Calculated properties

compound & space group & system & theory & remark & result \\
\hline
In$_4$BPSb$_4$ & No. 160 & - & LAK & - & DOS within ~0.2 eV of E$_F$ 0.112 states/eV per atom \\
hexagonal diamond tin & - & ε$_{biax}$ = -1.5% in the (0001) plane, all other strains zero & LDA & - & DOS within ~0.2 eV of E$_F$ 0.068 states/eV per atom \\
Ca2PdGe & Amm2 & - & r2SCAN+SOC & - & DOS within ~0.2 eV of E$_F$ 0.557 states/eV per atom; mean Fermi velocity ⟨v$_F$⟩ 4.024 10⁵ m/s \\
Sc$_5$SbTe$_4$(001) surface & No. 87 & 8.7 Å thick film & r2SCAN & - & DOS within ~0.2 eV of E$_F$ 0.668 states/eV per atom \\
TiMoC & No. 8 & - & LDA & - & DOS within ~0.2 eV of E$_F$ 0.517 states/eV per atom \\
Au$_6$InSn$_2$ & No. 12 & - & rMS-RPBEl & - & DOS within ~0.2 eV of E$_F$ 0.355 states/eV per atom \\
VCr$_8$(100) surface & No. 139 & 17.0 Å thick film & LDA & doubtful: a missing or small moment may come from starting with too little spin, or none & DOS within ~0.2 eV of E$_F$ 0.871 states/eV per atom \\
Ta2N & P63/mmc & - & r2SCAN-L & - & DOS within ~0.2 eV of E$_F$ 0.516 states/eV per atom \\